Calculated properties

## Y2PdGe (space group Amm2)
r²SCAN results
11 component of the elastic stiffness tensor in Voigt notation: 128 GPa
12 component of the elastic stiffness tensor in Voigt notation: 75.8 GPa
13 component of the elastic stiffness tensor in Voigt notation: 64.0 GPa
22 component of the elastic stiffness tensor in Voigt notation: 127 GPa
23 component of the elastic stiffness tensor in Voigt notation: 52.4 GPa
33 component of the elastic stiffness tensor in Voigt notation: 140 GPa

## TiFe6Al (space group P4/mmm)
r²SCAN results
remark: elastically unstable
11 component of the elastic stiffness tensor in Voigt notation: 168 GPa
12 component of the elastic stiffness tensor in Voigt notation: 212 GPa
13 component of the elastic stiffness tensor in Voigt notation: 112 GPa
33 component of the elastic stiffness tensor in Voigt notation: 254 GPa
44 component of the elastic stiffness tensor in Voigt notation: 61.8 GPa
66 component of the elastic stiffness tensor in Voigt notation: 166 GPa

## Mg5Sn2 (space group Ibam)
r²SCAN results
11 component of the elastic stiffness tensor in Voigt notation: 70.4 GPa
12 component of the elastic stiffness tensor in Voigt notation: 33.2 GPa
13 component of the elastic stiffness tensor in Voigt notation: 40.8 GPa
22 component of the elastic stiffness tensor in Voigt notation: 67.9 GPa
23 component of the elastic stiffness tensor in Voigt notation: 32.8 GPa
33 component of the elastic stiffness tensor in Voigt notation: 67.4 GPa

## La2CoGa (space group P21/m)
r²SCAN results
46 component of the elastic stiffness tensor in Voigt notation: 5.3 GPa

## Rh2PtGa (space group P4/mmm)
r²SCAN results
11 component of the elastic stiffness tensor in Voigt notation: 315 GPa
12 component of the elastic stiffness tensor in Voigt notation: 180 GPa
13 component of the elastic stiffness tensor in Voigt notation: 215 GPa
33 component of the elastic stiffness tensor in Voigt notation: 298 GPa
44 component of the elastic stiffness tensor in Voigt notation: 133 GPa
66 component of the elastic stiffness tensor in Voigt notation: 101 GPa

## BaYCuS3 (space group P21/m)
r²SCAN results
11 component of the elastic stiffness tensor in Voigt notation: 84.0 GPa
12 component of the elastic stiffness tensor in Voigt notation: 38.6 GPa
13 component of the elastic stiffness tensor in Voigt notation: 38.6 GPa
22 component of the elastic stiffness tensor in Voigt notation: 123 GPa
23 component of the elastic stiffness tensor in Voigt notation: 27.2 GPa
33 component of the elastic stiffness tensor in Voigt notation: 104 GPa

## MgRhPtGa (space group F-43m)
r²SCAN results
remark: elastically unstable
11 component of the elastic stiffness tensor in Voigt notation: 148 GPa
12 component of the elastic stiffness tensor in Voigt notation: 188 GPa
44 component of the elastic stiffness tensor in Voigt notation: 93.5 GPa

## Bi3In3Se8 (space group R-3m)
r²SCAN+rVV10 results
11 component of the elastic stiffness tensor in Voigt notation: 69.9 GPa
12 component of the elastic stiffness tensor in Voigt notation: 54.5 GPa
13 component of the elastic stiffness tensor in Voigt notation: 43.6 GPa
33 component of the elastic stiffness tensor in Voigt notation: 56.0 GPa
44 component of the elastic stiffness tensor in Voigt notation: 9.9 GPa
14 component of the elastic stiffness tensor in Voigt notation: 2.3 GPa

## La2Zn15Al2 (space group R-3m)
r²SCAN results
11 component of the elastic stiffness tensor in Voigt notation: 174 GPa
12 component of the elastic stiffness tensor in Voigt notation: 49.4 GPa
13 component of the elastic stiffness tensor in Voigt notation: 41.9 GPa
33 component of the elastic stiffness tensor in Voigt notation: 181 GPa
44 component of the elastic stiffness tensor in Voigt notation: 62.4 GPa
14 component of the elastic stiffness tensor in Voigt notation: -0.8 GPa

## La3NiGeS7 (space group P1)
r²SCAN results
11 component of the elastic stiffness tensor in Voigt notation: 92.0 GPa
12 component of the elastic stiffness tensor in Voigt notation: 45.9 GPa
13 component of the elastic stiffness tensor in Voigt notation: 46.2 GPa
22 component of the elastic stiffness tensor in Voigt notation: 104 GPa
23 component of the elastic stiffness tensor in Voigt notation: 46.6 GPa
33 component of the elastic stiffness tensor in Voigt notation: 104 GPa

## claudetite II (As2O3) (space group P21/c)
r²SCAN+rVV10 results
44 component of the elastic stiffness tensor in Voigt notation: 8.5 GPa
55 component of the elastic stiffness tensor in Voigt notation: 13.2 GPa
66 component of the elastic stiffness tensor in Voigt notation: 21.7 GPa
15 component of the elastic stiffness tensor in Voigt notation: 5.1 GPa
25 component of the elastic stiffness tensor in Voigt notation: 1.8 GPa
35 component of the elastic stiffness tensor in Voigt notation: 1.6 GPa

## stibioclaudetite (SbAsO3)
r²SCAN+rVV10 results
46 component of the elastic stiffness tensor in Voigt notation: -3.7 GPa

## Ca2InSn (space group P21/m)
r²SCAN results
46 component of the elastic stiffness tensor in Voigt notation: 1.5 GPa

## Sr2AgSi2 (space group C2/m)
r²SCAN results
46 component of the elastic stiffness tensor in Voigt notation: -6.4 GPa

## BaPt2Ga5 (space group Immm)
r²SCAN results
11 component of the elastic stiffness tensor in Voigt notation: 134 GPa
12 component of the elastic stiffness tensor in Voigt notation: 62.6 GPa
13 component of the elastic stiffness tensor in Voigt notation: 33.5 GPa
22 component of the elastic stiffness tensor in Voigt notation: 138 GPa
23 component of the elastic stiffness tensor in Voigt notation: 40.7 GPa
33 component of the elastic stiffness tensor in Voigt notation: 112 GPa

## Ag2ZnSiO4 (space group Pc)
r²SCAN results
46 component of the elastic stiffness tensor in Voigt notation: -1.4 GPa

## Rh3Pt4Zn2 (space group C2/m)
r²SCAN results
44 component of the elastic stiffness tensor in Voigt notation: 115 GPa
55 component of the elastic stiffness tensor in Voigt notation: 72.1 GPa
66 component of the elastic stiffness tensor in Voigt notation: 112 GPa
15 component of the elastic stiffness tensor in Voigt notation: 10.8 GPa
25 component of the elastic stiffness tensor in Voigt notation: 3.7 GPa
35 component of the elastic stiffness tensor in Voigt notation: -23.0 GPa

## Sr2BiFeO6 (space group P21/c)
r²SCAN+U results
46 component of the elastic stiffness tensor in Voigt notation: 4.9 GPa

## KNaSi2O5 (space group P21/c)
r²SCAN results
44 component of the elastic stiffness tensor in Voigt notation: 21.0 GPa
55 component of the elastic stiffness tensor in Voigt notation: 36.4 GPa
66 component of the elastic stiffness tensor in Voigt notation: 30.9 GPa
15 component of the elastic stiffness tensor in Voigt notation: -2.0 GPa
25 component of the elastic stiffness tensor in Voigt notation: 7.7 GPa
35 component of the elastic stiffness tensor in Voigt notation: 0.7 GPa

## PdAlF6 (space group P-1)
r²SCAN results
24 component of the elastic stiffness tensor in Voigt notation: -32.0 GPa
25 component of the elastic stiffness tensor in Voigt notation: 15.3 GPa
26 component of the elastic stiffness tensor in Voigt notation: -5.9 GPa
34 component of the elastic stiffness tensor in Voigt notation: 7.4 GPa
35 component of the elastic stiffness tensor in Voigt notation: -6.7 GPa
36 component of the elastic stiffness tensor in Voigt notation: -5.4 GPa

## BN (space group P-6m2)
r²SCAN+rVV10 and r²SCAN results
11 component of the elastic stiffness tensor in Voigt notation: 932 GPa
12 component of the elastic stiffness tensor in Voigt notation: 206 GPa
13 component of the elastic stiffness tensor in Voigt notation: -0.9 GPa
33 component of the elastic stiffness tensor in Voigt notation: 38.2 GPa
44 component of the elastic stiffness tensor in Voigt notation: 6.5 GPa

## MgAl2Si2 (space group P-3m1)
r²SCAN results
11 component of the elastic stiffness tensor in Voigt notation: 151 GPa
12 component of the elastic stiffness tensor in Voigt notation: 53.8 GPa
13 component of the elastic stiffness tensor in Voigt notation: 31.6 GPa
33 component of the elastic stiffness tensor in Voigt notation: 108 GPa
44 component of the elastic stiffness tensor in Voigt notation: 29.6 GPa
14 component of the elastic stiffness tensor in Voigt notation: 4.0 GPa

## Ta3Fe (space group Pm-3n)
r²SCAN results
11 component of the elastic stiffness tensor in Voigt notation: 389 GPa
12 component of the elastic stiffness tensor in Voigt notation: 96.4 GPa
44 component of the elastic stiffness tensor in Voigt notation: 67.2 GPa

## Ag4Te (space group I4/m)
r²SCAN results
11 component of the elastic stiffness tensor in Voigt notation: 102 GPa
12 component of the elastic stiffness tensor in Voigt notation: 55.3 GPa
13 component of the elastic stiffness tensor in Voigt notation: 62.4 GPa
33 component of the elastic stiffness tensor in Voigt notation: 104 GPa
44 component of the elastic stiffness tensor in Voigt notation: 19.3 GPa
66 component of the elastic stiffness tensor in Voigt notation: 0.2 GPa